1. Sc2H2BrCl3 (No. 156): r2SCAN+rVV10 average Bader volume per Sc atom 9.5 Å³, average Bader volume per H atom 6.2 Å³, average Bader volume per Br atom 29.1 Å³, average Bader volume per Cl atom 26.2 Å³
2. VPd5Cu2 intermetallic (No. 55): DFT-r2SCAN average Bader volume per V atom 9.8 Å³, average Bader volume per Pd atom 15.8 Å³, average Bader volume per Cu atom 11.4 Å³